Simulation summary

Co3Ni3Ge2Si4 in Pm, +3.38% shear strain between [100] and [010]
functional: BEEF-vdW
DOS near E_F (about ±0.4 eV): 0.524 states/eV per atom